DFT results

crystal	symmetry	theory	remark	result
In2AsPSe8	P1	r2SCAN+D3(BJ)	-	hole conductivity effective mass (directional harmonic mean) 0.651 mₑ; modulus of rigidity (Hill average) 8.14 GPa; Young's modulus E in the Hill approximation 21.24 GPa; Poisson's ratio (Voigt–Reuss–Hill average) 0.305
cesium strontium arsenide (CsSrAs)	P4/nmm	optB88-vdW	-	hole conductivity effective mass (directional harmonic mean) 1.023 mₑ
Rb3CsN6I2	P4	PBEsol	doubtful	hole conductivity effective mass (directional harmonic mean) 1.295 mₑ